Computed values

crystal, space group, theory, result
Bi₃Ni₁₁As₁₀, #11, r²SCAN, volume of the conventional unit cell 775.2 Å³; number of formula units Z 2; volume per atom 16.15 Å³
ScSr₂GeS₅, #36, r²SCAN, cell volume (Z = 4) 843.5 Å³; volume per atom 23.43 Å³